First-principles data

compound, space group, method, unit cell volume [Å³], number of formula units Z, volume per atom [Å³]
orthorhombic BaSi2, "Pnma, orthorhombic", r²SCAN, 707.8, 8, 29.49